crystal & functional & result \\
\hline
Ni3Al with 3 of 15 Ni atoms replaced by Pd & r2SCAN & volume change on forming from the elements -6.44 %; heat of formation -0.4362 eV/atom; energy above competing phases 0.0494 eV/atom \\
FeSn & r2SCAN & volume change on forming from the elements -6.70 %; heat of formation 1.186 kJ/mol; energy above competing phases 1.18 kJ/mol; Young's modulus 135 GPa; bulk modulus 94 GPa; shear modulus 54 GPa \\
Pt2Al & r2SCAN & volume change on forming from the elements -5.70 %; heat of formation -262.23 kJ/mol; energy above competing phases -5.85 kJ/mol \\